Calculated properties

[r²SCAN + spin-orbit coupling] In2Mg3F8 (space group C2/m, #12), holes: thermoelectric power (TEP) at 300 K with doping of 1e+18 per cubic centimetre = 588 uV/K, thermoelectric power (TEP) at 300 K with doping of 1e+19 per cubic centimetre = 390 uV/K, thermoelectric power (TEP) at 300 K with doping of 1e+20 per cubic centimetre = 199 uV/K, thermoelectric power (TEP) at 300 K with doping of 1e+21 per cubic centimetre = 52 uV/K
[r²SCAN + spin-orbit coupling] ThGeS (space group I4/mmm, #139), electrons (remark: The undoped crystal's own electrons and holes change the coefficient by 10 μV/K or more up to 10²¹ per cm³ at 300 K, up to 10²¹ at 600 K and up to 10²¹ at 900 K, and the second set's often at heavier doping and lower temperature too. Those values, of which some even have their sign reversed, hang on the overlap, and on giving electrons and holes the same relaxation time. r2SCAN can close a real gap. HSE06 gives these bands no gap): thermoelectric power (TEP) at 300 K with doping of 1e+19 per cubic centimetre = 36 uV/K, thermoelectric power (TEP) at 300 K with doping of 1e+21 per cubic centimetre = 72 uV/K
[HSE06 + spin-orbit coupling] BWO (space group P4_2/mnm, #136), electrons: thermoelectric power (TEP) at 300 K with doping of 1e+18 per cubic centimetre = -482 uV/K, thermoelectric power (TEP) at 300 K with doping of 1e+19 per cubic centimetre = -286 uV/K, thermoelectric power (TEP) at 300 K with doping of 1e+20 per cubic centimetre = -116 uV/K, thermoelectric power (TEP) at 300 K with doping of 1e+21 per cubic centimetre = -34 uV/K
[r²SCAN + spin-orbit coupling] Sn2PtFeTa2 (space group I-42d, #122), holes (remark: The undoped crystal's own electrons and holes change the coefficient by 10 μV/K or more up to 10¹⁹ per cm³ at 900 K, and the second set's often at heavier doping and lower temperature too. Those values hang on the gap, and on giving electrons and holes the same relaxation time. HSE06 gives these bands a gap of 1.33 eV): thermoelectric power (TEP) at 300 K with doping of 1e+18 per cubic centimetre = 672 uV/K, thermoelectric power (TEP) at 300 K with doping of 1e+19 per cubic centimetre = 474 uV/K, thermoelectric power (TEP) at 300 K with doping of 1e+20 per cubic centimetre = 279 uV/K, thermoelectric power (TEP) at 300 K with doping of 1e+21 per cubic centimetre = 105 uV/K
[HSE06 + spin-orbit coupling] Sr7HfB6O18 (space group R-3, #148), holes (remark: The holes are so heavy that they may hop rather than move in bands, which the calculation assumes): thermoelectric power (TEP) at 300 K with doping of 1e+18 per cubic centimetre = 764 uV/K, thermoelectric power (TEP) at 300 K with doping of 1e+19 per cubic centimetre = 565 uV/K, thermoelectric power (TEP) at 300 K with doping of 1e+20 per cubic centimetre = 366 uV/K, thermoelectric power (TEP) at 300 K with doping of 1e+21 per cubic centimetre = 162 uV/K
[r²SCAN + spin-orbit coupling] ZrTe5 (space group Cm), holes (remark: The undoped crystal's own electrons and holes change the coefficient by 10 μV/K or more up to 10¹⁸ per cm³ at 300 K, up to 10¹⁹ at 600 K and up to 10²⁰ at 900 K, and the second set's often at heavier doping and lower temperature too. Those values hang on the gap, and on giving electrons and holes the same relaxation time. r2SCAN usually makes a gap too narrow. HSE06 gives these bands a gap of 0.29 eV): thermoelectric power (TEP) at 300 K with doping of 1e+18 per cubic centimetre = 407 uV/K, thermoelectric power (TEP) at 300 K with doping of 1e+19 per cubic centimetre = 252 uV/K, thermoelectric power (TEP) at 300 K with doping of 1e+20 per cubic centimetre = 93 uV/K, thermoelectric power (TEP) at 300 K with doping of 1e+21 per cubic centimetre = 26 uV/K
[r²SCAN + spin-orbit coupling] TiNa2O3 (space group C2/c, #15), holes: thermoelectric power (TEP) at 300 K with doping of 1e+18 per cubic centimetre = 658 uV/K, thermoelectric power (TEP) at 300 K with doping of 1e+19 per cubic centimetre = 461 uV/K, thermoelectric power (TEP) at 300 K with doping of 1e+20 per cubic centimetre = 277 uV/K, thermoelectric power (TEP) at 300 K with doping of 1e+21 per cubic centimetre = 145 uV/K
[HSE06 + spin-orbit coupling] LaAl3B4O12 (space group R32, #155), electrons: thermoelectric power (TEP) at 300 K with doping of 1e+18 per cubic centimetre = -625 uV/K, thermoelectric power (TEP) at 300 K with doping of 1e+19 per cubic centimetre = -428 uV/K, thermoelectric power (TEP) at 300 K with doping of 1e+20 per cubic centimetre = -235 uV/K, thermoelectric power (TEP) at 300 K with doping of 1e+21 per cubic centimetre = -83 uV/K
[r²SCAN + spin-orbit coupling] alpha-ruthenium tetraphosphide, holes (remark: The undoped crystal's own electrons and holes change the coefficient by 10 μV/K or more up to 10¹⁹ per cm³ at 900 K, and the second set's often at heavier doping and lower temperature too. Those values hang on the gap, and on giving electrons and holes the same relaxation time. r2SCAN usually makes a gap too narrow. HSE06 gives these bands a gap of 1.49 eV): thermoelectric power (TEP) at 300 K with doping of 1e+18 per cubic centimetre = 598 uV/K, thermoelectric power (TEP) at 300 K with doping of 1e+19 per cubic centimetre = 402 uV/K, thermoelectric power (TEP) at 300 K with doping of 1e+20 per cubic centimetre = 218 uV/K, thermoelectric power (TEP) at 300 K with doping of 1e+21 per cubic centimetre = 77 uV/K
[r²SCAN + spin-orbit coupling] GaLa5Te8 (space group I-4, #82), electrons (remark: The undoped crystal's own electrons and holes change the coefficient by 10 μV/K or more up to 10¹⁸ per cm³ at 900 K, and the second set's often at heavier doping and lower temperature too. Those values hang on the gap, and on giving electrons and holes the same relaxation time. r2SCAN usually makes a gap too narrow. HSE06 gives these bands a gap of 1.38 eV): thermoelectric power (TEP) at 300 K with doping of 1e+18 per cubic centimetre = -427 uV/K, thermoelectric power (TEP) at 300 K with doping of 1e+19 per cubic centimetre = -236 uV/K, thermoelectric power (TEP) at 300 K with doping of 1e+20 per cubic centimetre = -98 uV/K, thermoelectric power (TEP) at 300 K with doping of 1e+21 per cubic centimetre = -67 uV/K
[r²SCAN + spin-orbit coupling] ZrRu2Si (space group Fm-3m, #225), electrons (remark: The undoped crystal's own electrons and holes change the coefficient by 10 μV/K or more up to 10¹⁹ per cm³ at 600 K and up to 10²⁰ at 900 K, and the second set's often at heavier doping and lower temperature too. Those values, of which some even have their sign reversed, hang on the gap, and on giving electrons and holes the same relaxation time. HSE06 gives these bands a gap of 0.89 eV): thermoelectric power (TEP) at 300 K with doping of 1e+18 per cubic centimetre = -657 uV/K, thermoelectric power (TEP) at 300 K with doping of 1e+19 per cubic centimetre = -462 uV/K, thermoelectric power (TEP) at 300 K with doping of 1e+20 per cubic centimetre = -269 uV/K, thermoelectric power (TEP) at 300 K with doping of 1e+21 per cubic centimetre = -103 uV/K
[DFT-HSE06] TbBa2SbO6 (space group Fm-3m, #225), holes: thermoelectric power (TEP) at 300 K with doping of 1e+18 per cubic centimetre = 746 uV/K, thermoelectric power (TEP) at 300 K with doping of 1e+19 per cubic centimetre = 548 uV/K, thermoelectric power (TEP) at 300 K with doping of 1e+20 per cubic centimetre = 351 uV/K, thermoelectric power (TEP) at 300 K with doping of 1e+21 per cubic centimetre = 164 uV/K
[r²SCAN + spin-orbit coupling] CaB2S4 (space group Cccm), electrons: thermoelectric power (TEP) at 300 K with doping of 1e+18 per cubic centimetre = -427 uV/K, thermoelectric power (TEP) at 300 K with doping of 1e+19 per cubic centimetre = -234 uV/K, thermoelectric power (TEP) at 300 K with doping of 1e+20 per cubic centimetre = -79 uV/K
[HSE06 + spin-orbit coupling] K3Sb2(NO3)2F7 (space group C2/m), holes (remark: The holes are so heavy that they may hop rather than move in bands, which the calculation assumes): thermoelectric power (TEP) at 300 K with doping of 1e+18 per cubic centimetre = 730 uV/K, thermoelectric power (TEP) at 300 K with doping of 1e+19 per cubic centimetre = 531 uV/K, thermoelectric power (TEP) at 300 K with doping of 1e+20 per cubic centimetre = 332 uV/K, thermoelectric power (TEP) at 300 K with doping of 1e+21 per cubic centimetre = 122 uV/K
[r²SCAN + spin-orbit coupling] Ag2Al2Te3S (space group C2), electrons: thermoelectric power (TEP) at 300 K with doping of 1e+18 per cubic centimetre = -279 uV/K, thermoelectric power (TEP) at 300 K with doping of 1e+19 per cubic centimetre = -112 uV/K, thermoelectric power (TEP) at 300 K with doping of 1e+20 per cubic centimetre = -31 uV/K
[HSE06 + spin-orbit coupling] Li2SnF6 (space group P42/mnm), electrons: thermoelectric power (TEP) at 300 K with doping of 1e+18 per cubic centimetre = -461 uV/K, thermoelectric power (TEP) at 300 K with doping of 1e+19 per cubic centimetre = -266 uV/K, thermoelectric power (TEP) at 300 K with doping of 1e+20 per cubic centimetre = -100 uV/K, thermoelectric power (TEP) at 300 K with doping of 1e+21 per cubic centimetre = -23 uV/K